DFT results

formula  space group  system  method  remark  enthalpy of dissolution of the solute from its elemental form [eV]
B27 titanium monosilicide  -  isolated Al solute atom  DFT-r2SCAN  it replaces Si; with a chemical potential of -0.59 eV for the replaced atom  0.30
FeIr3  Pm-3m  isolated Al solute atom  DFT-r2SCAN  it replaces Fe; with a chemical potential of -0.37 eV for the replaced atom  -1.56